First-principles data

compound	space group	theory	result
YSc<sub>2</sub>Ti<sub>3</sub>B<sub>12</sub>	P6/mmm	phonons alone in r²SCAN, at 300 K	electron MFP at room temperature (r²SCAN, incl. SOC correction if any) 15.6 nm; resistivity due to phonon scattering at room temperature, calculated with the r2SCAN functional and any correction for spin-orbit interaction 8.15 micro-ohm cm
L12 ScIn<sub>3</sub>	-	phonons alone in r²SCAN, at 300 K	electron MFP at room temperature (r²SCAN, incl. SOC correction if any) 8.4 nm; resistivity due to phonon scattering at room temperature, calculated with the r2SCAN functional and any correction for spin-orbit interaction 15.14 micro-ohm cm
zirconium tin carbide MAX phase	P6<sub>3</sub>/mmc	the Boltzmann equation for a metal (on r²SCAN's electron-phonon coupling, with PBEsol's spin-orbit correction)	electron MFP at room temperature (r²SCAN, incl. SOC correction if any) 8.8 nm; resistivity due to phonon scattering at room temperature, calculated with the r2SCAN functional and any correction for spin-orbit interaction 17.93 micro-ohm cm; r2SCAN resistivity of a square wire of width 8 nm at room temperature, including any spin-orbit correction 26.1 micro-ohm cm; Drude relaxation time at room temperature (r2SCAN, with any spin-orbit correction) 11.5 fs; electrical resistivity anisotropy ratio (max/min) 2.27; phonon-limited electrical resistivity at room temperature in the lowest-resistivity direction 14.59 micro-ohm cm
ScTi<sub>3</sub>N<sub>4</sub>	Pm-3m	phonons alone in r²SCAN, at 300 K	electron MFP at room temperature (r²SCAN, incl. SOC correction if any) 4.2 nm; phonon-limited electrical resistivity at room temperature 18.78 micro-ohm cm
SrLa<sub>4</sub>Te<sub>5</sub>	I4/mmm	the Boltzmann equation for a metal (on r²SCAN's electron-phonon coupling, with PBEsol's spin-orbit correction)	electron MFP at room temperature (r²SCAN, incl. SOC correction if any) 5.3 nm; phonon-limited electrical resistivity at room temperature 37.30 micro-ohm cm; r2SCAN resistivity of a square wire of width 8 nm at room temperature, including any spin-orbit correction 48.8 micro-ohm cm; Drude relaxation time at room temperature (r2SCAN, with any spin-orbit correction) 8.1 fs; ratio of worst-direction to best-direction resistivity in r2SCAN, after any SOC correction 1.66; lowest principal value of ρ<sub>e</sub>-ph at room temperature from r2SCAN with any correction for spin-orbit interaction 32.35 micro-ohm cm
ZrGeSb	P4/nmm	the Boltzmann equation for a metal (on r²SCAN's electron-phonon coupling, with PBEsol's spin-orbit correction)	electron MFP at room temperature (r²SCAN, incl. SOC correction if any) 8.5 nm; phonon-limited electrical resistivity at room temperature 24.55 micro-ohm cm; r2SCAN resistivity of a square wire of width 8 nm at room temperature, including any spin-orbit correction 39.1 micro-ohm cm; Drude relaxation time at room temperature (r2SCAN, with any spin-orbit correction) 10.6 fs; ratio of worst-direction to best-direction resistivity in r2SCAN, after any SOC correction 4.32; lowest principal value of ρ<sub>e</sub>-ph at room temperature from r2SCAN with any correction for spin-orbit interaction 18.26 micro-ohm cm
Nb<sub>2</sub>NiAs	P2<sub>1</sub>/m	phonons alone in r²SCAN, at 300 K	electron MFP at room temperature (r²SCAN, incl. SOC correction if any) 3.4 nm; resistivity due to phonon scattering at room temperature, calculated with the r2SCAN functional and any correction for spin-orbit interaction 51.92 micro-ohm cm